r2SCAN+SOC run on Bi2O2Se (C2/c) (remark: The undoped crystal's own electrons and holes change the coefficient by 10 μV/K or more up to 10¹⁸ per cm³ at 900 K, and the second set's often at heavier doping and lower temperature too. Those values hang on the gap, and on giving electrons and holes the same relaxation time. r2SCAN usually makes a gap too narrow. HSE06 gives these bands a gap of 1.41 eV) finished: undoped conductivity over relaxation time (best conducting, 600 K) = 0.00044 ×10¹⁸ per Ω m s, undoped conductivity over relaxation time (best conducting, 900 K) = 0.029 ×10¹⁸ per Ω m s, undoped conductivity over relaxation time (second, 600 K) = 0.00023 ×10¹⁸ per Ω m s, undoped conductivity over relaxation time (second, 900 K) = 0.015 ×10¹⁸ per Ω m s, undoped conductivity over relaxation time (third, 600 K) = 0.00015 ×10¹⁸ per Ω m s, undoped conductivity over relaxation time (third, 900 K) = 0.010 ×10¹⁸ per Ω m s